- Li2BaPt2 (space group I4/mmm): DFT (r2SCAN) unit-cell volume 208.3 Å³, number of formula units Z 2